DFT results

- LaRuSi (lanthanum ruthenium silicide) (P4/nmm), Va_Si^{×} defect, Si-rich: r2SCAN meta-GGA energy of formation 4.06 eV
- 1L-GaS/silver(100): r²SCAN+rVV10 with HSE06 band edges (remark: this method failed a lab check: a barrier's change between two contacts, against spectra) Schottky barrier Φ_n 0.423 eV, Schottky barrier Φ_p 2.852 eV
- SnAlSbO6 (P-31c), Al_Sn defect: r²SCAN with HSE06 band edges (remark: further charges may be stable) spectral width of the emission at room temperature (e⁻ capture, initial q = 0) 0.71 eV
- Ti3GeO8 (Immm): HSE06 hybrid DFT theoretical minimum direct energy gap 3.13 eV, density ρ 4.74 g/cm^3, decomposition energy ΔE_d (compound minus competing phases) 45 meV atom⁻¹
- SrAg2PbBr6 (strontium silver lead bromide) (R-3): r²SCAN with spin–orbit coupling VB spin splitting 0.00 meV, valence-band spin-splitting coefficient α 0.00 eV Å, conduction band spin-splitting energy 0.00 meV, conduction-band spin-splitting constant α 0.00 eV Å
- pyrite-type MgTe2 (Pa-3), (110) surface, ending in Te over Mg2Te2: r²SCAN+rVV10 E − E_VBM of occupied surface states 0.19 eV, direction-averaged surface stress (tensile positive) 0.5 N/m
- CuBiOSe (P4/nmm): perturbation theory (r²SCAN) high-frequency dielectric constant ε_∞ used in the AMSET calculation 12.9
- CuInHfS4 (copper indium hafnium sulfide) (Imma), electrons as charge carriers: r²SCAN with spin–orbit coupling (remark: The undoped crystal's own electrons and holes change the coefficient by 10 μV/K or more up to 10¹⁸ per cm³ at 600 K and up to 10¹⁹ at 900 K, and the second set's often at heavier doping and lower temperature too. Those values hang on the gap, and on giving electrons and holes the same relaxation time. r2SCAN usually makes a gap too narrow. HSE06 gives these bands a gap of 1.29 eV) (PF/τ)_max (300 K) 3.3 ×10¹⁰ W/(m K² s), (PF/τ)_max (600 K) 11 ×10¹⁰ W/(m K² s), (PF/τ)_max (900 K) 20 ×10¹⁰ W/(m K² s)